Calculated properties

Crystal & Space group & Method & Result \\
\hline
TiSnS$_2$Se$_2$ & Cm & rVV10 & volume of the unit cell 286.1 Å³; number of formula units Z 2 \\
RuOs$_3$Al$_8$ & Immm & PBEsol & volume of the unit cell 330.2 Å³; number of formula units Z 2 \\
Ca$_2$HgO$_2$Cl$_2$ & C2/m & r2SCAN-L & volume of the unit cell (14 atoms) 291.4 Å³; volume per atom 20.82 Å³ \\
Au$_3$SbSeTe$_3$ & R3m & r2SCAN & volume of the unit cell (hexagonal axes, 24 atoms) 649.3 Å³; volume per atom 27.05 Å³ \\